[r2SCAN+rVV10] tetragonal CdSnAs2 (101) with a tetragonal ZnSnAs2 (101) overlayer, lattice match 3 (remark: not checked against measurements): valence band offset of ZnSnAs2 with respect to CdSnAs2 = 0.08 eV, conduction band offset of ZnSnAs2 with respect to CdSnAs2 = 0.36 eV
[r2SCAN+U+rVV10] I3OW (space group P4_2/mnm): formation energy relative to the convex hull = 17 meV atom⁻¹, ρ = 6.32 g cm⁻³
[r²SCAN] Zr4In2AlGa (space group Cmmm), 2 + 2 superlattice: computed band-gap energy = 0.00 eV
[HSE06 + SOC] junction between InGaN (In fraction 0.0625) and In0.25Al0.4375Ga0.3125N, coherently strained to (0001)-oriented In0.0625Ga0.9375N: computed bandgap of In0.0625Ga0.9375N = 2.942 eV
[r²SCAN] AuCa2NRh (space group P4/mmm): spectral reflectance R(λ) at 450 nm = 55 %, spectral reflectance R(λ) at 550 nm = 62 %, spectral reflectance R(λ) at 633 nm = 61 %, spectral reflectance R(λ) at 650 nm = 62 %
[HSE06 + SOC] Ag2B2S3Se (space group C2), holes: thermopower S with 1e+18 carriers/cm³ at 900 K = 763 μV/K, thermopower S with 1e+19 carriers/cm³ at 900 K = 566 μV/K, thermopower S with 1e+20 carriers/cm³ at 900 K = 372 μV/K, thermopower S with 1e+21 carriers/cm³ at 900 K = 197 μV/K
[r2SCAN + SOC] As3Cd2Ge2P (space group C2) (remark: The undoped crystal's own electrons and holes change the coefficient by 10 μV/K or more up to 10¹⁸ per cm³ at 600 K and up to 10¹⁹ at 900 K, and the second set's often at heavier doping and lower temperature too. Those values hang on the gap, and on giving electrons and holes the same relaxation time. r2SCAN usually makes a gap too narrow. HSE06 gives these bands a gap of 0.83 eV): Seebeck coefficient at zero doping and 300 K with 1/τ(E) ∝ DOS(E) = -701 μV/K, Seebeck coefficient at zero doping and 600 K with 1/τ(E) ∝ DOS(E) = -350 μV/K, Seebeck coefficient at zero doping and 900 K with 1/τ(E) ∝ DOS(E) = -224 μV/K
[r²SCAN] CoSnY4 (space group C2/c): Y 4d orbital occupancy per atom = 2.1, Y 4d-band center vs. E_F (occupied states) = -1.51 eV, Co 3d orbital occupancy per atom = 7.8, Co 3d-band center vs. E_F (occupied states) = -1.89 eV, Sn 5s orbital occupancy per atom = 1.4, Sn 5s-band center vs. E_F (occupied states) = -7.49 eV
[HSE06] F9Ni2Pb (space group C2): computed smallest valence-to-conduction band separation at the same k-point = 1.34 eV, computed E_g^SOC = 1.33 eV
[r²SCAN] C2NTi3 (space group P4/nmm): rigidity modulus = 208 GPa, E = 498 GPa
[r2SCAN with HSE06 band edges] pirquitasite (silver zinc tin sulfide) (space group I-4), silver antisite on the zinc site (remark: further charges may be stable): number of unpaired spins in charge state 0 = 1, number of unpaired spins in charge state -1 = 0.00
[HSE06] AgZn2InS4 (space group I-42m), (110) surface, ending in Zn2S2 over AgInS2, from the bulk band edges: surface ionization energy = 6.68 eV